Compound	Space group	System	Method	Remark	Result
ZrPtSn	F-43m	-	r2SCAN	-	dominant Raman mode frequency 191 cm-1; area percentage of the strongest Raman peak 97; Raman efficiency of the strongest peak 6600 ×10⁻⁹ per cm per sr; sum of the scattering efficiencies of all Raman lines 6800 ×10⁻⁹ per cm per sr; mean optical dielectric constant 15.59
Heusler AlRu2Ti	Fm-3m	-	LDA	-	average volume per atom 13.4 Å³ per atom
Si5C3	Amm2	at 4 GPa	r2SCAN	-	average volume per atom 11.9 Å³ per atom
AgIn3P2Se2	P-4m2	v_Ag center, in the growth limit that most favours this defect	r²SCAN+rVV10 with HSE06 band edges	-	formation energy (charge +1, Fermi level at VBM) 1.37 eV; formation energy (charge 0, Fermi level at VBM) 0.95 eV; formation energy (charge -1, Fermi level at VBM) 1.01 eV
AuFe2Pd2	C2/m	-	r2SCAN	-	principal EFG component Vzz at the Fe site -4.48 ×10²¹ V/m²; EFG asymmetry (Fe) 0.32; principal EFG component Vzz at the Pd site -1.70 ×10²¹ V/m²; modulus of the palladium nuclear quadrupole coupling e²Qq/h 27.2 MHz; highest ν_NQR(Pd) 8.10 MHz
amorphous AlO (atomic ratio Al:O = 40:60)	-	Au_Al center, arithmetic mean over sites	HSE06	this method failed its lab check; a learned potential made the glass	(0/1-) acceptor level above the valence band 2.41 eV; (0/1-) acceptor level below the conduction band 3.06 eV; (1-/2-) double acceptor level above the valence band 2.88 eV; (1-/2-) double acceptor level below the conduction band 2.58 eV; (0/2-) transition level above the valence band 2.64 eV; (0/2-) transition level below the conduction band 2.82 eV
Sr2CuRh3O8	Cm	-	r2SCAN	-	elastic stiffness C11 191 GPa; elastic stiffness C12 109 GPa; elastic stiffness C13 71.7 GPa; elastic stiffness C22 221 GPa; elastic stiffness C23 81.9 GPa; elastic stiffness C33 177 GPa
Ac2CoO5Rb	P4/mbm	-	r²SCAN+U	-	number of 5f electrons per actinium atom in filled states 0.4; VBM-referenced center of mass of the occupied Ac 5f partial DOS -1.67 eV; number of 2p electrons per oxygen atom in filled states 4.8; VBM-referenced center of mass of the occupied O 2p partial DOS -1.76 eV